Computed values

Formula; Space group; Theory; Result
PdInSb; F4̄3m; r2SCAN; "states at the Fermi level per eV per atom of its element (Pd 4d) 0.21; states at the Fermi level per eV per atom of its element (In 5s) 0.16; states at the Fermi level per eV per atom of its element (In 5p) 0.15; states at the Fermi level per eV per atom of its element (Sb 5s) 0.058; states at the Fermi level per eV per atom of its element (Sb 5p) 0.34"
Ag₅AsO₆; C2/m; r2SCAN; "states at the Fermi level per eV per atom of its element (Ag 4d) 0.40; states at the Fermi level per eV per atom of its element (As 4s) 0.003; states at the Fermi level per eV per atom of its element (As 4p) 0.010; states at the Fermi level per eV per atom of its element (O 2p) 0.48"
SrIn; I4/mmm; r2SCAN; "states at the Fermi level per eV per atom of its element (Sr 4d) 0.34; states at the Fermi level per eV per atom of its element (In 5s) 0.032; states at the Fermi level per eV per atom of its element (In 5p) 0.53"
Y2ScAl2; Immm; r2SCAN; "states at the Fermi level per eV per atom of its element (Y 4d) 0.66; states at the Fermi level per eV per atom of its element (Sc 3d) 0.65; states at the Fermi level per eV per atom of its element (Al 3p) 0.28"
CaScRuO6; P-31c; r2SCAN; "states at the Fermi level per eV per atom of its element (Ca 3d) 0.056; states at the Fermi level per eV per atom of its element (Sc 3d) 0.058; states at the Fermi level per eV per atom of its element (Ru 4d) 0.97; states at the Fermi level per eV per atom of its element (O 2p) 0.22"
ZrV₈W₃; P3m1; r2SCAN; "states at the Fermi level per eV per atom of its element (Zr 4d) 0.20; states at the Fermi level per eV per atom of its element (V 3d) 0.56; states at the Fermi level per eV per atom of its element (W 5d) 0.24"
Np3ZrP4; Cmmm; r2SCAN; "states at the Fermi level per eV per atom of its element (Np 6d) 0.30; states at the Fermi level per eV per atom of its element (Np 5f) 0.59; states at the Fermi level per eV per atom of its element (Zr 4d) 0.78; states at the Fermi level per eV per atom of its element (P 3p) 0.13"
Fe₁₂GaSi₃; R3̄m; r2SCAN; "states at the Fermi level per eV per atom of its element (Fe 3d) 0.79; states at the Fermi level per eV per atom of its element (Ga 4s) 0.035; states at the Fermi level per eV per atom of its element (Ga 4p) 0.23; states at the Fermi level per eV per atom of its element (Si 3p) 0.22"
Y4AuGe8; Pmm2; r2SCAN; "states at the Fermi level per eV per atom of its element (Y 4d) 0.39; states at the Fermi level per eV per atom of its element (Au 5d) 0.054; states at the Fermi level per eV per atom of its element (Ge 4s) 0.021; states at the Fermi level per eV per atom of its element (Ge 4p) 0.21"
LaNiGa₃; I4̄m2; r2SCAN; "states at the Fermi level per eV per atom of its element (La 5d) 0.62; states at the Fermi level per eV per atom of its element (La 4f) 0.076; states at the Fermi level per eV per atom of its element (Ni 3d) 0.67; states at the Fermi level per eV per atom of its element (Ga 4s) 0.027; states at the Fermi level per eV per atom of its element (Ga 4p) 0.24"
Sc₃Ti₂NbN₆; C2/m; r2SCAN; "states at the Fermi level per eV per atom of its element (Sc 3d) 0.23; states at the Fermi level per eV per atom of its element (Ti 3d) 0.82; states at the Fermi level per eV per atom of its element (Nb 4d) 1.07; states at the Fermi level per eV per atom of its element (N 2p) 0.11"
Mg₃In₅; Cm; r2SCAN; "states at the Fermi level per eV per atom of its element (In 5s) 0.11; states at the Fermi level per eV per atom of its element (In 5p) 0.39"
Ho₅Ir₃; P6₃/mcm; r2SCAN; "states at the Fermi level per eV per atom of its element (Ho 5d) 0.60; states at the Fermi level per eV per atom of its element (Ir 5d) 0.20"
Sc2Zr3NbN6; C2/m; r2SCAN; "states at the Fermi level per eV per atom of its element (Sc 3d) 0.19; states at the Fermi level per eV per atom of its element (Zr 4d) 0.29; states at the Fermi level per eV per atom of its element (Nb 4d) 1.14; states at the Fermi level per eV per atom of its element (N 2p) 0.096"
Sc₆Sb₂Te₃Se; C2/m; r2SCAN; "states at the Fermi level per eV per atom of its element (Sc 3d) 0.85; states at the Fermi level per eV per atom of its element (Sb 5s) 0.005; states at the Fermi level per eV per atom of its element (Sb 5p) 0.050; states at the Fermi level per eV per atom of its element (Te 5s) 0.003; states at the Fermi level per eV per atom of its element (Te 5p) 0.057; states at the Fermi level per eV per atom of its element (Se 4p) 0.025"
AgZn₃Al₂; Pmc2₁; r2SCAN; "states at the Fermi level per eV per atom of its element (Ag 4d) 0.061; states at the Fermi level per eV per atom of its element (Zn 3d) 0.011; states at the Fermi level per eV per atom of its element (Al 3p) 0.29"
Mg₂IrAl; P6₃/mmc; r2SCAN; "states at the Fermi level per eV per atom of its element (Ir 5d) 0.53; states at the Fermi level per eV per atom of its element (Al 3p) 0.89"
Ba₂Pd₄GeSb₃; P4̄m2; r2SCAN; "states at the Fermi level per eV per atom of its element (Ba 5d) 0.47; states at the Fermi level per eV per atom of its element (Pd 4d) 0.35; states at the Fermi level per eV per atom of its element (Ge 4s) 0.12; states at the Fermi level per eV per atom of its element (Ge 4p) 0.44; states at the Fermi level per eV per atom of its element (Sb 5s) 0.043; states at the Fermi level per eV per atom of its element (Sb 5p) 0.63"
Mg2Au4ZnAl; R-3m; r2SCAN; "states at the Fermi level per eV per atom of its element (Au 5d) 0.058; states at the Fermi level per eV per atom of its element (Zn 3d) 0.005; states at the Fermi level per eV per atom of its element (Al 3p) 0.36"
La₂Ir₅Si₄; Fmmm; r2SCAN; "states at the Fermi level per eV per atom of its element (La 5d) 0.62; states at the Fermi level per eV per atom of its element (La 4f) 0.092; states at the Fermi level per eV per atom of its element (Ir 5d) 0.31; states at the Fermi level per eV per atom of its element (Si 3p) 0.30"
SrCu₉Si₂; I4₁/amd; r2SCAN; "states at the Fermi level per eV per atom of its element (Sr 4d) 0.54; states at the Fermi level per eV per atom of its element (Cu 3d) 0.14; states at the Fermi level per eV per atom of its element (Si 3p) 0.70"
Zr₂CN; R3̄m; r2SCAN; "states at the Fermi level per eV per atom of its element (Zr 4d) 0.36; states at the Fermi level per eV per atom of its element (C 2p) 0.11; states at the Fermi level per eV per atom of its element (N 2p) 0.12"
SrCdBi₂; I4/mmm; r2SCAN+rVV10; "states at the Fermi level per eV per atom of its element (Sr 4d) 0.20; states at the Fermi level per eV per atom of its element (Cd 4d) 0.002; states at the Fermi level per eV per atom of its element (Bi 6s) 0.013; states at the Fermi level per eV per atom of its element (Bi 6p) 0.26"
RhIr3Ge4; Pm; r2SCAN; "states at the Fermi level per eV per atom of its element (Rh 4d) 0.57; states at the Fermi level per eV per atom of its element (Ir 5d) 0.57; states at the Fermi level per eV per atom of its element (Ge 4s) 0.056; states at the Fermi level per eV per atom of its element (Ge 4p) 0.31"
Fe₂CoPdPt₄; P4mm; r2SCAN; "states at the Fermi level per eV per atom of its element (Fe 3d) 0.81; states at the Fermi level per eV per atom of its element (Co 3d) 1.34; states at the Fermi level per eV per atom of its element (Pd 4d) 0.63; states at the Fermi level per eV per atom of its element (Pt 5d) 0.37"
Hf₂ZrIrAu₂Ga₃; Amm2; r2SCAN; "states at the Fermi level per eV per atom of its element (Hf 5d) 0.58; states at the Fermi level per eV per atom of its element (Zr 4d) 0.65; states at the Fermi level per eV per atom of its element (Ir 5d) 0.28; states at the Fermi level per eV per atom of its element (Au 5d) 0.092; states at the Fermi level per eV per atom of its element (Ga 4s) 0.009; states at the Fermi level per eV per atom of its element (Ga 4p) 0.19"
Cr₅SnSe₈; Cm; r2SCAN; "states at the Fermi level per eV per atom of its element (Cr 3d) 0.32; states at the Fermi level per eV per atom of its element (Sn 5s) 0.010; states at the Fermi level per eV per atom of its element (Sn 5p) 0.40; states at the Fermi level per eV per atom of its element (Se 4p) 0.11"
LaRh2Pd3; Cmmm; r2SCAN; "states at the Fermi level per eV per atom of its element (La 5d) 0.22; states at the Fermi level per eV per atom of its element (La 4f) 0.048; states at the Fermi level per eV per atom of its element (Rh 4d) 1.35; states at the Fermi level per eV per atom of its element (Pd 4d) 0.54"
YbPdIn₄; Cmcm; r2SCAN; "states at the Fermi level per eV per atom of its element (Yb 5d) 0.36; states at the Fermi level per eV per atom of its element (Yb 4f) 0.92; states at the Fermi level per eV per atom of its element (Pd 4d) 0.15; states at the Fermi level per eV per atom of its element (In 5s) 0.059; states at the Fermi level per eV per atom of its element (In 5p) 0.25"
Sr₃Ni₂Ga₃; C2/m; r2SCAN; "states at the Fermi level per eV per atom of its element (Sr 4d) 0.29; states at the Fermi level per eV per atom of its element (Ni 3d) 0.38; states at the Fermi level per eV per atom of its element (Ga 4s) 0.038; states at the Fermi level per eV per atom of its element (Ga 4p) 0.57"
Y4MnZn; P-1; r2SCAN; "states at the Fermi level per eV per atom of its element (Y 4d) 0.81; states at the Fermi level per eV per atom of its element (Mn 3d) 0.53; states at the Fermi level per eV per atom of its element (Zn 3d) 0.009"
SrPt₂Al; R3̄m; r2SCAN; "states at the Fermi level per eV per atom of its element (Sr 4d) 0.32; states at the Fermi level per eV per atom of its element (Pt 5d) 0.20; states at the Fermi level per eV per atom of its element (Al 3p) 0.49"